crystal & symmetry & functional & band gap E$_g$ including spin-orbit coupling (r2SCAN) [eV] \\
\hline
Au2 Br1 H3 Rb6 & #12 & r²SCAN with spin–orbit coupling & 1.55 \\
Ca1 Mg1 O2 & #62 & r²SCAN with spin–orbit coupling & 4.07 \\